Simulation summary

| formula | space group | system | method | calculated VBM–CBM gap [eV] |
|---|---|---|---|---|
| Co2ZrSi2 (cobalt zirconium silicide) | I4/mmm | under 5 GPa pressure | PBEsol | 0.00 |